Calculated properties

Crystal & experimental value & Method & Remark & Result \\
\hline
Pnma PbBr2(100) on F-43m BAs(100) & - & r²SCAN+rVV10 with HSE06 band edges & - & Ev(PbBr2) - Ev(BAs) -2.19 eV \\
KF (100) [Fm-3m]/SrN2O6 (110) [Pa-3], coincidence cell 2 & - & r²SCAN+rVV10 with HSE06 band edges & - & Ev(KF) - Ev(SrN2O6) 0.224 eV; Ec(KF) - Ec(SrN2O6) 2.84 eV \\
NaF (100) [Fm-3m]/TiPtSn (110) [F-43m], coincidence cell 2 & - & r²SCAN+rVV10 with HSE06 band edges & - & Ev(NaF) - Ev(TiPtSn) -6.00 eV; Ec(NaF) - Ec(TiPtSn) 1.63 eV \\
PbSe (110) [Fm-3m]/GeSe (001) [Pnma] & - & r²SCAN+rVV10 with HSE06 band edges & - & Ev(PbSe) - Ev(GeSe) -0.127 eV \\
P63/m Si3N4(0001) on R-3m NiBr2(0001) & - & r²SCAN+rVV10 with HSE06 band edges & - & Ev(Si3N4) - Ev(NiBr2) 1.10 eV; Ec(Si3N4) - Ec(NiBr2) 3.61 eV \\
SrHBr (001) [P4/nmm]/RbLaS2 (10-14) [R-3m] & - & r²SCAN+rVV10 with HSE06 band edges & - & Ev(SrHBr) - Ev(RbLaS2) -1.67 eV; Ec(SrHBr) - Ec(RbLaS2) -0.321 eV \\
MoS2 (0001) [R3m]/B (10-11) [R-3m] & - & r²SCAN+rVV10 with HSE06 band edges & - & Ev(MoS2) - Ev(B) -0.444 eV; Ec(MoS2) - Ec(B) -1.09 eV \\
P4/nmm SnO(001) on Pnma SnS(100) & - & r²SCAN+rVV10 with HSE06 band edges & - & Ev(SnO) - Ev(SnS) 0.417 eV \\
F-43m InAs(110) on P42/nmc HfO2(100) & - & r²SCAN+rVV10 with HSE06 band edges & - & Ev(InAs) - Ev(HfO2) 2.94 eV; Ec(InAs) - Ec(HfO2) -3.07 eV \\
CeO2 (110) [Fm-3m]/Si3N4 (10-10) [P31c] & - & r²SCAN+rVV10 with HSE06 band edges & - & Ev(CeO2) - Ev(Si3N4) -1.81 eV; Ec(CeO2) - Ec(Si3N4) -4.47 eV \\
WSe2 (0001) [P63/mmc]/Sr3V2O8 (0001) [R-3m] & - & r²SCAN+rVV10 with HSE06 band edges & - & Ev(WSe2) - Ev(Sr3V2O8) 0.81 eV; Ec(WSe2) - Ec(Sr3V2O8) -3.01 eV \\
I41/a SrMoO4(001) on Fm-3m NaCl(100) & - & r²SCAN+rVV10 with HSE06 band edges & - & Ev(SrMoO4) - Ev(NaCl) 0.0179 eV; Ec(SrMoO4) - Ec(NaCl) -1.49 eV \\
Cu2ZnSnSe4 (100) [I-4]/AlAs (100) [F-43m] & - & r²SCAN+rVV10 with HSE06 band edges & - & Ev(Cu2ZnSnSe4) - Ev(AlAs) 0.53 eV; Ec(Cu2ZnSnSe4) - Ec(AlAs) -0.69 eV \\
Cmcm CsCuO(100) on Immm K2PtS2(001) & - & r²SCAN+rVV10 with HSE06 band edges & - & Ev(CsCuO) - Ev(K2PtS2) -0.09 eV; Ec(CsCuO) - Ec(K2PtS2) -0.31 eV \\
Si (110) [Fd-3m]/SrNb2O6 (010) [P21/c] & - & r²SCAN+rVV10 with HSE06 band edges & - & Ev(Si) - Ev(SrNb2O6) 3.69 eV; Ec(Si) - Ec(SrNb2O6) 0.30 eV \\
CdSe (11-20) [P63mc]/YF3 (101) [Pnma] & - & r²SCAN+rVV10 with HSE06 band edges & - & Ev(CdSe) - Ev(YF3) 5.12 eV; Ec(CdSe) - Ec(YF3) -3.74 eV \\
Cc Cu2SiSe3(010) on I-42d AgGaS2(110) & - & r²SCAN+rVV10 with HSE06 band edges & - & Ev(Cu2SiSe3) - Ev(AgGaS2) 1.29 eV; Ec(Cu2SiSe3) - Ec(AgGaS2) 0.432 eV \\
Al4C3 (0001) [R-3m]/Ca2Si (100) [Pnma] & - & r²SCAN+rVV10 with HSE06 band edges & - & Ev(Al4C3) - Ev(Ca2Si) -1.75 eV; Ec(Al4C3) - Ec(Ca2Si) -0.28 eV \\
CdS (100) [F-43m]/CdSnP2 (100) [I-42d], coincidence cell 2 & - & r²SCAN+rVV10 with HSE06 band edges & not checked against measurements & Ev(CdS) - Ev(CdSnP2) -0.68 eV; Ec(CdS) - Ec(CdSnP2) 0.23 eV \\
Cu3VS4 (100) [P-43m]/Si (100) [Fd-3m] & - & r²SCAN+rVV10 with HSE06 band edges & - & Ev(Cu3VS4) - Ev(Si) -0.333 eV; Ec(Cu3VS4) - Ec(Si) 0.553 eV \\
GaSb (111)A [F-43m]/Ag2BaS2 (0001) [P-3m1] & - & r²SCAN+rVV10 with HSE06 band edges & - & Ev(GaSb) - Ev(Ag2BaS2) 1.63 eV; Ec(GaSb) - Ec(Ag2BaS2) 0.26 eV \\
ZnSe (110) [F-43m]/BaSnO3 (100) [Pm-3m], coincidence cell 3 & - & r²SCAN+rVV10 with HSE06 band edges & - & Ev(ZnSe) - Ev(BaSnO3) 1.58 eV; Ec(ZnSe) - Ec(BaSnO3) 1.33 eV \\
CaCN2 (01-12) [R-3m]/Ba2OTe (001) [P4/nmm] & - & r²SCAN+rVV10 with HSE06 band edges & - & Ev(CaCN2) - Ev(Ba2OTe) -1.22 eV; Ec(CaCN2) - Ec(Ba2OTe) 1.22 eV \\
HfSiO4 (100) [I41/amd]/Zn2SnO4 (001) [Imma] [spinel (100)] & - & r²SCAN+rVV10 with HSE06 band edges & - & Ev(HfSiO4) - Ev(Zn2SnO4) -2.00 eV; Ec(HfSiO4) - Ec(Zn2SnO4) 2.47 eV \\
Sr2ZnN2 (110) [I4/mmm]/TlI (010) [Cmcm] & - & r²SCAN+rVV10 with HSE06 band edges & - & Ev(Sr2ZnN2) - Ev(TlI) 0.533 eV; Ec(Sr2ZnN2) - Ec(TlI) -0.0957 eV \\
SrZrN2 (10-14) [R-3m]/MgF2 (100) [P42/mnm] & - & r²SCAN+rVV10 with HSE06 band edges & - & Ev(SrZrN2) - Ev(MgF2) 6.91 eV; Ec(SrZrN2) - Ec(MgF2) -1.57 eV \\
P3121 Se(10-10) on Pmn21 Cu2CdGeS4(110) & - & r²SCAN+rVV10 with HSE06 band edges & - & Ev(Se) - Ev(Cu2CdGeS4) -0.27 eV; Ec(Se) - Ec(Cu2CdGeS4) -0.39 eV \\
YTaO4 (001) [P2/c]/InGa3N4 (010) [Cm] [wurtzite (11-20)] & - & r²SCAN+rVV10 with HSE06 band edges & - & Ev(YTaO4) - Ev(InGa3N4) -1.71 eV; Ec(YTaO4) - Ec(InGa3N4) 1.74 eV \\
LaAlO3 (11-20) [R-3c]/SrTiO3 (110) [Pm-3m], coincidence cell 2 & the interface of SrTiO3 with LaAlO3: valence band offset = 0.35 eV (SrTiO3's edge is the higher, LaAlO3 film grown by molecular beam epitaxy on SrTiO3, core-level photoemission) & r²SCAN+rVV10 with HSE06 band edges & - & Ev(LaAlO3) - Ev(SrTiO3) -0.140 eV; Ec(LaAlO3) - Ec(SrTiO3) 1.77 eV \\
TiNb3O6 (10-11) [R-3]/AgCl (110) [Fm-3m] & - & r²SCAN+rVV10 with HSE06 band edges & - & Ev(TiNb3O6) - Ev(AgCl) 0.982 eV; Ec(TiNb3O6) - Ec(AgCl) -0.0289 eV \\
CdSnP2 (110) [I-42d]/SiO2 (100) [P41212] & - & r²SCAN+rVV10 with HSE06 band edges & - & Ev(CdSnP2) - Ev(SiO2) 3.40 eV; Ec(CdSnP2) - Ec(SiO2) -2.95 eV \\
AlGaAs2 (100) [P-4m2] [zincblende (110)]/SiGe (110) [F-43m] & - & r²SCAN+rVV10 with dielectric-dependent hybrid r²SCAN band edges & not checked against measurements & Ev(AlGaAs2) - Ev(SiGe) -0.75 eV; Ec(AlGaAs2) - Ec(SiGe) 0.09 eV \\